First-principles data

When rhombohedral LaAc₃S₆ (R3̄) is calculated with r2SCAN+rVV10, the calculated minimum direct energy gap is 3.45 eV and the bandgap calculated with spin–orbit coupling (SOC) is 3.39 eV.
We ran RPBE on ilmenite-type nickel titanium oxide and found that its calculated minimum direct energy gap is 1.37 eV.
When AgScF4 (Cmmm) is calculated with HSE06, the calculated minimum direct energy gap is 4.80 eV and the bandgap calculated with spin–orbit coupling (SOC) is 4.51 eV.
We ran HSE06 on C7H10F6O3 (P21) and found that its calculated minimum direct energy gap is 8.21 eV and its bandgap calculated with spin–orbit coupling (SOC) is 7.91 eV.